DFT results

## Li2AgPS4 (Pmn21)
HSE06 hybrid DFT results
theoretical Eg (direct): 3.74 eV
theoretical band gap including spin-orbit coupling: 3.65 eV